We ran r2SCAN on monoclinic Ba1 Lu2 O10 Si3 (space group P2₁/m, #11) and found that its V_zz at the Ba nucleus is 10.6 ×10²¹ V/m², its (V_xx − V_yy)/V_zz at the Ba site is 0.21, its unsigned quadrupole coupling constant (QCC) of Ba is 60.7 MHz, its highest pure quadrupole resonance frequency of barium is 30.6 MHz, its V_zz at the Lu nucleus is 12.8 ×10²¹ V/m² and its (V_xx − V_yy)/V_zz at the Lu site is 0.77. When rhombohedral Al3 Rh1 S6 (space group R3̄, #148) is calculated with r2SCAN, the V_zz at the Rh nucleus is -0.52 ×10²¹ V/m², the (V_xx − V_yy)/V_zz at the Rh site is 0.00, the V_zz at the S nucleus is 8.44 ×10²¹ V/m², the (V_xx − V_yy)/V_zz at the S site is 0.77, the unsigned quadrupole coupling constant (QCC) of S is 14.2 MHz and the highest pure quadrupole resonance frequency of sulfur is 7.75 MHz. When Na2V(CO3)(PO4) (space group P21) is calculated with r2SCAN+U, the V_zz at the P nucleus is -0.85 ×10²¹ V/m² and the (V_xx − V_yy)/V_zz at the P site is 0.34. We ran r2SCAN on triclinic Au9 In1 Sn2 (space group P1̄, #2) and found that its V_zz at the In nucleus is 12.6 ×10²¹ V/m², its (V_xx − V_yy)/V_zz at the In site is 0.18, its unsigned quadrupole coupling constant (QCC) of In is 235 MHz, its highest pure quadrupole resonance frequency of indium is 39.0 MHz and its (V_xx − V_yy)/V_zz at the Sn site is 1. We ran r2SCAN on orthorhombic Al1 Ge1 Sc1 (space group Cmcm, #63) and found that its V_zz at the Sc nucleus is 0.52 ×10²¹ V/m², its (V_xx − V_yy)/V_zz at the Sc site is 0.66, its unsigned quadrupole coupling constant (QCC) of Sc is 2.76 MHz, its highest pure quadrupole resonance frequency of scandium is 0.565 MHz, its V_zz at the Al nucleus is -1.90 ×10²¹ V/m² and its (V_xx − V_yy)/V_zz at the Al site is 0.29. When tetragonal Ba2 O6 Pd1 Ru1 (space group I4/m, #87) is calculated with r2SCAN, the V_zz at the Ba nucleus is -4.94 ×10²¹ V/m², the (V_xx − V_yy)/V_zz at the Ba site is 0.01, the unsigned quadrupole coupling constant (QCC) of Ba is 28.2 MHz, the highest pure quadrupole resonance frequency of barium is 14.1 MHz, the V_zz at the Ru nucleus is -4.81 ×10²¹ V/m² and the (V_xx − V_yy)/V_zz at the Ru site is 0.06. When orthorhombic Ca3 Cl2 O5 W1 (space group Pnma, #62) is calculated with r2SCAN, the V_zz at the W nucleus is 28.2 ×10²¹ V/m² and the (V_xx − V_yy)/V_zz at the W site is 0.00. We ran r2SCAN on orthorhombic C2 Co1 Pu1 (space group Amm2, #38) and found that its V_zz at the Co nucleus is 7.61 ×10²¹ V/m², its (V_xx − V_yy)/V_zz at the Co site is 0.39, its unsigned quadrupole coupling constant (QCC) of Co is 77.3 MHz, its highest pure quadrupole resonance frequency of cobalt is 16.3 MHz, its V_zz at the C nucleus is 2.08 ×10²¹ V/m² and its (V_xx − V_yy)/V_zz at the C site is 0.99. When AgAlGeTe4 (space group I-4) is calculated with r2SCAN+rVV10, the V_zz at the Ge nucleus is -0.35 ×10²¹ V/m², the (V_xx − V_yy)/V_zz at the Ge site is 0.00, the unsigned quadrupole coupling constant (QCC) of Ge is 1.65 MHz, the highest pure quadrupole resonance frequency of germanium is 0.276 MHz, the V_zz at the Te nucleus is 43.3 ×10²¹ V/m² and the (V_xx − V_yy)/V_zz at the Te site is 0.71. When rhombohedral Pt9 Sc2 Sr1 (space group R3̄m, #166) is calculated with r2SCAN, the V_zz at the Sr nucleus is 7.95 ×10²¹ V/m², the (V_xx − V_yy)/V_zz at the Sr site is 0.00, the unsigned quadrupole coupling constant (QCC) of Sr is 58.6 MHz, the highest pure quadrupole resonance frequency of strontium is 9.77 MHz, the V_zz at the Sc nucleus is 0.24 ×10²¹ V/m² and the (V_xx − V_yy)/V_zz at the Sc site is 0.00. We ran r2SCAN on Cd4BeS5 (space group I-4) and found that its V_zz at the Cd nucleus is 3.28 ×10²¹ V/m², its (V_xx − V_yy)/V_zz at the Cd site is 0.60, its V_zz at the Be nucleus is 0.012 ×10²¹ V/m², its (V_xx − V_yy)/V_zz at the Be site is 0.00, its unsigned quadrupole coupling constant (QCC) of Be is 0.015 MHz and its highest pure quadrupole resonance frequency of beryllium is 0.008 MHz. We ran r2SCAN on tetragonal Fe2 Ge2 Sc1 (space group I4/mmm, #139) and found that its V_zz at the Sc nucleus is -0.08 ×10²¹ V/m², its (V_xx − V_yy)/V_zz at the Sc site is 0.00, its unsigned quadrupole coupling constant (QCC) of Sc is 0.402 MHz, its highest pure quadrupole resonance frequency of scandium is 0.086 MHz, its V_zz at the Fe nucleus is 1.34 ×10²¹ V/m² and its (V_xx − V_yy)/V_zz at the Fe site is 0.00. We ran r2SCAN on tetragonal Ba1 Ca1 Zn1 (space group I4mm, #107) and found that its V_zz at the Ba nucleus is -6.60 ×10²¹ V/m², its (V_xx − V_yy)/V_zz at the Ba site is 0.00, its unsigned quadrupole coupling constant (QCC) of Ba is 37.6 MHz and its highest pure quadrupole resonance frequency of barium is 18.8 MHz. We ran r2SCAN+rVV10 on triclinic C₁₀H₈CoN₂O₆V₂ (space group P1̄, #2) and found that its V_zz at the Co nucleus is -14.5 ×10²¹ V/m², its (V_xx − V_yy)/V_zz at the Co site is 0.18, its unsigned quadrupole coupling constant (QCC) of Co is 147 MHz and its highest pure quadrupole resonance frequency of cobalt is 31.4 MHz. We ran r2SCAN on orthorhombic C1 Ge1 Ti3 (space group Cmcm, #63) and found that its V_zz at the Ge nucleus is 8.08 ×10²¹ V/m², its (V_xx − V_yy)/V_zz at the Ge site is 0.59, its unsigned quadrupole coupling constant (QCC) of Ge is 38.3 MHz, its highest pure quadrupole resonance frequency of germanium is 6.20 MHz, its V_zz at the C nucleus is -0.11 ×10²¹ V/m² and its (V_xx − V_yy)/V_zz at the C site is 0.31. We ran r2SCAN on rhombohedral As1 Cd1 Ga1 S1 (space group R3m, #160) and found that its V_zz at the Cd nucleus is -6.66 ×10²¹ V/m², its (V_xx − V_yy)/V_zz at the Cd site is 0.00, its V_zz at the Ga nucleus is 3.56 ×10²¹ V/m², its (V_xx − V_yy)/V_zz at the Ga site is 0.00, its unsigned quadrupole coupling constant (QCC) of Ga is 14.7 MHz and its highest pure quadrupole resonance frequency of gallium is 7.36 MHz. We ran r2SCAN+U on trigonal Cr1 Hf1 O6 Sn1 (space group P3̄1c, #163) and found that its V_zz at the Cr nucleus is 8.73 ×10²¹ V/m², its (V_xx − V_yy)/V_zz at the Cr site is 0.00, its unsigned quadrupole coupling constant (QCC) of Cr is 31.7 MHz, its highest pure quadrupole resonance frequency of chromium is 15.8 MHz, its V_zz at the Hf nucleus is 16.2 ×10²¹ V/m² and its (V_xx − V_yy)/V_zz at the Hf site is 0.00. When orthorhombic Ca1 In4 La1 Pt2 (space group Amm2, #38) is calculated with r2SCAN, the V_zz at the Ca nucleus is 3.21 ×10²¹ V/m², the (V_xx − V_yy)/V_zz at the Ca site is 0.89, the unsigned quadrupole coupling constant (QCC) of Ca is 3.17 MHz, the highest pure quadrupole resonance frequency of calcium is 0.621 MHz, the V_zz at the La nucleus is 12.4 ×10²¹ V/m² and the (V_xx − V_yy)/V_zz at the La site is 0.35. When tetragonal Cu1 Ga2 Pd1 (space group P4/mmm, #123) is calculated with r2SCAN, the V_zz at the Pd nucleus is -1.34 ×10²¹ V/m², the (V_xx − V_yy)/V_zz at the Pd site is 0.00, the unsigned quadrupole coupling constant (QCC) of Pd is 21.3 MHz, the highest pure quadrupole resonance frequency of palladium is 6.40 MHz, the V_zz at the Cu nucleus is -2.05 ×10²¹ V/m² and the (V_xx − V_yy)/V_zz at the Cu site is 0.00. We ran r2SCAN on Zr2CuAl (space group Amm2) and found that its V_zz at the Cu nucleus is 5.85 ×10²¹ V/m², its (V_xx − V_yy)/V_zz at the Cu site is 0.16, its unsigned quadrupole coupling constant (QCC) of Cu is 31.1 MHz, its highest pure quadrupole resonance frequency of copper is 15.6 MHz, its V_zz at the Al nucleus is 2.83 ×10²¹ V/m² and its (V_xx − V_yy)/V_zz at the Al site is 0.06. When ThCr2Si2-type NdCo₂Si₂ is calculated with r2SCAN, the V_zz at the Co nucleus is -4.46 ×10²¹ V/m², the (V_xx − V_yy)/V_zz at the Co site is 0.00, the unsigned quadrupole coupling constant (QCC) of Co is 45.3 MHz, the highest pure quadrupole resonance frequency of cobalt is 9.71 MHz, the V_zz at the Si nucleus is 2.91 ×10²¹ V/m² and the (V_xx − V_yy)/V_zz at the Si site is 0.00. We ran r2SCAN+U+rVV10 on NaYCoCl6 (space group P-31c) and found that its V_zz at the Na nucleus is -0.061 ×10²¹ V/m², its (V_xx − V_yy)/V_zz at the Na site is 0.00, its unsigned quadrupole coupling constant (QCC) of Na is 0.152 MHz, its highest pure quadrupole resonance frequency of sodium is 0.076 MHz, its V_zz at the Y nucleus is 2.56 ×10²¹ V/m² and its (V_xx − V_yy)/V_zz at the Y site is 0.00. We ran r2SCAN on Fe2RhAu (space group P4/mmm) and found that its V_zz at the Fe nucleus is -3.37 ×10²¹ V/m², its (V_xx − V_yy)/V_zz at the Fe site is 0.66 and its (V_xx − V_yy)/V_zz at the Rh site is 0.00. We ran r2SCAN on orthorhombic Ca7 Cr1 N6 (space group Pbcn, #60) and found that its V_zz at the Cr nucleus is 1.01 ×10²¹ V/m², its (V_xx − V_yy)/V_zz at the Cr site is 0.97, its unsigned quadrupole coupling constant (QCC) of Cr is 3.67 MHz and its highest pure quadrupole resonance frequency of chromium is 2.10 MHz. When CuAgAl2 (space group Cmcm) is calculated with r2SCAN, the V_zz at the Cu nucleus is -0.51 ×10²¹ V/m², the (V_xx − V_yy)/V_zz at the Cu site is 0.31, the unsigned quadrupole coupling constant (QCC) of Cu is 2.69 MHz, the highest pure quadrupole resonance frequency of copper is 1.37 MHz, the V_zz at the Ag nucleus is -2.93 ×10²¹ V/m² and the (V_xx − V_yy)/V_zz at the Ag site is 0.96. We ran r2SCAN on monoclinic Ge2 Ni1 Sr2 (space group C2/m, #12) and found that its V_zz at the Ni nucleus is -0.97 ×10²¹ V/m², its (V_xx − V_yy)/V_zz at the Ni site is 0.62, its unsigned quadrupole coupling constant (QCC) of Ni is 3.78 MHz and its highest pure quadrupole resonance frequency of nickel is 2.01 MHz. When orthorhombic Ba3 Mg3 Sr2 (space group Immm, #71) is calculated with r2SCAN, the V_zz at the Sr nucleus is 2.97 ×10²¹ V/m², the unsigned quadrupole coupling constant (QCC) of Sr is 21.9 MHz and the highest pure quadrupole resonance frequency of strontium is 3.63 MHz. We ran r2SCAN on monoclinic Ac1 Cr1 O1 Se2 (space group C2/m, #12) and found that its V_zz at the Ac nucleus is 20.5 ×10²¹ V/m², its (V_xx − V_yy)/V_zz at the Ac site is 0.63, its V_zz at the O nucleus is 4.02 ×10²¹ V/m², its (V_xx − V_yy)/V_zz at the O site is 0.19, its unsigned quadrupole coupling constant (QCC) of O is 2.49 MHz and its highest pure quadrupole resonance frequency of oxygen is 0.741 MHz. When Ag3Bi3SnS8 (space group R-3m) is calculated with r2SCAN, the V_zz at the Ag nucleus is -0.66 ×10²¹ V/m², the (V_xx − V_yy)/V_zz at the Ag site is 0.28, the V_zz at the Bi nucleus is 6.34 ×10²¹ V/m², the (V_xx − V_yy)/V_zz at the Bi site is 0.35, the unsigned quadrupole coupling constant (QCC) of Bi is 64.7 MHz and the highest pure quadrupole resonance frequency of bismuth is 10.7 MHz. We ran r2SCAN on monoclinic Ga2 Rh1 Sr2 (space group C2/m, #12) and found that its V_zz at the Rh nucleus is -4.44 ×10²¹ V/m² and its (V_xx − V_yy)/V_zz at the Rh site is 0.25. We ran r2SCAN on tetragonal ordered In₀.₂Ga₀.₄Al₀.₄ (space group P4/mbm, #127) and found that its V_zz at the In nucleus is -8.89 ×10²¹ V/m², its (V_xx − V_yy)/V_zz at the In site is 0.00, its unsigned quadrupole coupling constant (QCC) of In is 166 MHz, its highest pure quadrupole resonance frequency of indium is 27.7 MHz, its V_zz at the Ga nucleus is -5.02 ×10²¹ V/m² and its (V_xx − V_yy)/V_zz at the Ga site is 0.09. We ran r2SCAN+rVV10 on orthorhombic Cl4 Cs1 Tl3 (space group Cmmm, #65) and found that its V_zz at the Cs nucleus is 2.19 ×10²¹ V/m², its (V_xx − V_yy)/V_zz at the Cs site is 0.75, its unsigned quadrupole coupling constant (QCC) of Cs is 0.181 MHz and its highest pure quadrupole resonance frequency of cesium is 0.037 MHz.